Computed values

Task: estimate the PBEsol + spin-orbit coupling result for intermetallic TiW7 (P4/mmm).
Answer: superconducting transition temperature for μ* = 0.10 0.00 K and superconducting transition temperature for μ* = 0.16 0.00 K

Task: estimate the r2SCAN meta-GGA result for intermetallic CaRh2 (Fd-3m).
Answer: superconducting transition temperature for μ* = 0.10 19 K and superconducting transition temperature for μ* = 0.16 15 K

Q: What does r2SCAN meta-GGA give for the zirconium indium nitride Zr3InN (Cmcm)?
A: The superconducting transition temperature for μ* = 0.10 is 0.31 K and the superconducting transition temperature for μ* = 0.16 is 0.00 K.

Q: What does r2SCAN meta-GGA give for intermetallic YPt2In (P63/mmc)?
A: The superconducting transition temperature for μ* = 0.10 is 0.78 K and the superconducting transition temperature for μ* = 0.16 is 0.16 K.

Q: What does r2SCAN meta-GGA give for B19 MoIr (Pmma)?
A: The superconducting transition temperature for μ* = 0.10 is 3.5 K and the superconducting transition temperature for μ* = 0.16 is 1.2 K.

Task: estimate the r2SCAN meta-GGA result for the lanthanum titanium antimonide La3TiSb5 (P63/mcm).
Answer: superconducting transition temperature for μ* = 0.10 0.27 K and superconducting transition temperature for μ* = 0.16 0.00 K

Task: estimate the r2SCAN meta-GGA result for dihafnium sulfide (P63/mmc).
Answer: superconducting transition temperature for μ* = 0.10 0.00 K and superconducting transition temperature for μ* = 0.16 0.00 K

Task: estimate the r2SCAN meta-GGA result for MnP-type palladium monosilicide (Pnma).
Answer: superconducting transition temperature for μ* = 0.10 0.40 K and superconducting transition temperature for μ* = 0.16 0.00 K